Calculated properties

[HSE06] melt-quenched amorphous Se61.6Si20Te18.4 (remark: a learned potential made the glass): calculated gap without tail states = 2.152 eV